DFT-r2SCAN run on Si3 Y4 (I-43d, cubic), Be interstitial finished: binding energy of one added Be atom = -1.51 eV, volume that one added Be atom takes up = 3.4 Å³, change of the cell's net moment with one Be atom added = 0.00 μB